Calculated properties

At the HSE06 level, Fr3Zn2F8 (space group R-3m) shows a calculated gap of one spin of 7.39 eV.